Simulation summary

## SrCaSi in Pnma
r2SCAN results
unit cell volume (Z = 4): 363.5 Å³
volume per atom: 30.29 Å³